Simulation summary

formula	symmetry	theory	average Bader volume per Sr atom [Å^3]	average Bader volume per Hf atom [Å^3]	average Bader volume per Sn atom [Å^3]	average Bader volume per O atom [Å^3]
SnHfSr$_2$O$_6$	#225	r²SCAN	17.0	9.5	9.2	14.0